First-principles data

Ti2Ru3IrCo2 in Pmm2; SevenNet-0 (machine-learned potential) (remark: doubtful: it relaxed to a cell whose proportions differ from the given one's by over 8%); lowest zone-center optical phonon frequency (negative if imaginary) 73.14 cm⁻¹
Ge4La2Pd3Zn in P-4m2, No. 115; r²SCAN; D(EF) 0.36 per eV per atom